DFT results

| Crystal | Symmetry | System | Theory | Remark | Result |
|---|---|---|---|---|---|
| Sr3AsP | P2_1/c, #14 | at 300 kelvin | r2SCAN+rVV10 | - | lattice thermal conductivity within one 100 nm grain (a) 1.2 W/(m K); lattice thermal conductivity within one 100 nm grain (b) 0.97 W/(m K); lattice thermal conductivity within one 100 nm grain (c) 1.2 W/(m K) |
| Y2BC | C2/m, #12 | - | r2SCAN+rVV10 | metallic, and in good metals electrons carry most of the heat | bulk over shear modulus 1.49; longitudinal sound speed 5.32 km/s; transverse sound speed 3.16 km/s; mean sound speed 3.50 km/s; Debye temperature 391 K; minimum lattice thermal conductivity 0.91 W/(m K) |
| RbNiScF6 | Imma, #74 | - | r2SCAN+U | - | electrons per atom (filled shells, F 2p) 5.7; band centre from the valence band top (filled shells, F 2p) -3.32 eV |
| KTlIn2I4 | P2/m, #10 | - | r2SCAN+rVV10 | - | nearest neighbours (In–I) 3.46 Å; nearest neighbours (K–I) 3.47 Å; nearest neighbours (Tl–I) 3.49 Å |
| Zr2TiPt4Sb4 | I-42m, #121 | - | DFT-r2SCAN | signs depend on the cell's orientation | second-harmonic coefficient (d14) -114 pm/V |
| tantalum (110) on top of lanthanum aluminate (10−14) | - | - | r2SCAN+rVV10 | this method failed a lab check: a work of adhesion's change between two substrates | work of separation 2.05 J/m²; work of adhesion (at most twice the metal's surface energy) 2.05 J/m²; contact angle 106 degrees |
| fergusonite LaNbO4 | C2/c, #15 | La(i) defect, at the allowed chemical potentials that minimize its formation energy | r2SCAN with HSE06 band edges | - | formation energy with Fermi level at valence band top (charge +3) -5.93 eV; formation energy with Fermi level at valence band top (charge +2) -2.41 eV |
| CdZn2STe2 | C222 | -1% biaxial strain in the (001) plane | DFT-r2SCAN | - | volume 24.4 Å³ per atom |
| ReOsPt2Ag2 | P2/m | (001) surface, sites: 2 | RPA, on RPBE's structures | - | adsorption energy of CO in the RPA -0.08 eV |
| roquesite (CuInS2) | - | Mg(Cu) defect | DFT-HSE06 | - | transition level above valence band (+1/0) 1.18 eV; transition level below conduction band (+1/0) 0.01 eV |
| CaZrSi2O7 | C2 | N on O's site, site 2b at 0 0.23 0.5, in the growth that favours it most | r2SCAN with HSE06 band edges | - | formation energy with Fermi level at valence band top (charge 0) 2.22 eV; formation energy with Fermi level at valence band top (charge -1) 4.74 eV |
| AgAl | P4_2/mmc, #131 | - | optPBE-vdW | - | density of states within about 0.2 eV of the Fermi level 0.322 states/eV per atom |
| MnRh4Al3 | I4/mmm, #139 | - | DFT-r2SCAN | - | formation energy -1.03 eV per atom |
| Sc3RuPt2 | P-3m1 | - | DFT-r2SCAN | - | plasma frequency 5.68 eV; rms Fermi velocity 5.80 ×10⁵ m/s; resistivity times mean free path 9.65 ×10⁻¹⁶ Ω m²; lowest plasma frequency 5.63 eV; highest plasma frequency 5.70 eV; resistivity times mean free path along best axis 9.59 ×10⁻¹⁶ Ω m² |
| Cs3Sr2CaF9 | P-3m1, #164 | - | DFT-r2SCAN | - | computed band gap 7.46 eV |
| Zn2MnSiO4(OH)2 | P21/c | - | r2SCAN+U | - | electrons per atom (filled shells, Si 3p) 0.9; band centre from the valence band top (filled shells, Si 3p) -6.20 eV; electrons per atom (filled shells, O 2p) 5.2; band centre from the valence band top (filled shells, O 2p) -4.66 eV |
| indium monoselenide (0001) [P6_3/mmc] covered by boron arsenide (111)B [F-43m] | - | - | r2SCAN+rVV10 | - | work of separation 0.23 J/m²; shortest distance across 3.48 Å |
| SrBi2O4 | I4_1, #80 | - | DFT-r2SCAN | - | highest polar longitudinal frequency 567 cm-1 |
| Ti6PtC4 | Cmcm, #63 | - | DFT-r2SCAN | - | states at Fermi level with spin-orbit coupling 0.32 per eV per atom; cohesive energy with spin-orbit coupling 6.74 eV/atom |
| LiCuGa2Te4 | I-4, #82 | - | HSE06+D3 | - | magnetic moment 0.00 μB per atom |
| PdZn5 | Cmmm | - | DFT-r2SCAN | - | computed band gap 0.00 eV |
| Hf2NiGeSi | C2/m, #12 | - | DFT-r2SCAN | - | electrons per atom (filled shells, Ge 4p) 3.0; band centre from the Fermi level (filled shells, Ge 4p) -3.74 eV; electrons per atom (filled shells, Si 3p) 3.1; band centre from the Fermi level (filled shells, Si 3p) -4.10 eV |
| Ba2ZrF8 | Pnma | - | DFT-r2SCAN | - | lattice thermal conductivity in its best direction at 300 K by the Boltzmann equation in r2SCAN 1.38 W/(m K) |
| Nb2NiPt9 | P4/mmm, #123 | - | DFT-r2SCAN | - | volume 15.3 Å³ per atom |
| HgBeTe2 | Pna2_1, #33 | - | r2SCAN+rVV10 | - | electron effective mass 0.32 electron masses |
| V2Si2O7 | P-1 | - | r2SCAN+U | - | rms displacement at 298 K (O, a) 0.084 Å; rms displacement at 298 K (O, b) 0.084 Å; rms displacement at 298 K (O, c) 0.088 Å |
| CrAu8Ag2 (100) surface | P-1, #2 | 9.8 Å thick | rMS-RPBEl | not the ground state | density of states within about 0.2 eV of the Fermi level 0.379 states/eV per atom; spin polarisation near the Fermi level 0.52 %; largest spin moment on one atom 3.827 μB |
| MgSnBr6 | R-3, #148 | under biaxial strain of -3% in the (0001) plane | DFT-PBEsol | doubtful | static dielectric constant 11.7 |
| Na2ZrS3 | C2/m, #12 | - | r2SCAN shifted to the HSE06 gap | - | refractive index at long wavelengths 2.39; electronic permittivity 5.72; refractive index at 589 nm 2.59; birefringence at long wavelengths 0.141; birefringence at 589 nm 0.208; Abbe number 8.0 |
| Ba2SiTe2S2 | P21/m | (10-1) surface, ending in Ba over Te, from the bulk band edges | DFT-HSE06 | - | surface ionization energy 4.43 eV |
| K2NiF4-type Ca2SiO4 | - | Si(i) defect | r2SCAN with HSE06 band edges | - | transition level above valence band (+4/0) 3.55 eV; transition level below conduction band (+4/0) 2.58 eV; transition level above valence band (0/-1) 3.79 eV; transition level below conduction band (0/-1) 2.34 eV; transition level above valence band (-1/-2) 4.73 eV; transition level below conduction band (-1/-2) 1.40 eV |
| Ca5SnTe6 | C2/m, #12 | - | r2SCAN+rVV10 | - | bulk over shear modulus 1.60; longitudinal sound speed 4.08 km/s; transverse sound speed 2.38 km/s; mean sound speed 2.64 km/s; Debye temperature 247 K; minimum lattice thermal conductivity 0.49 W/(m K) |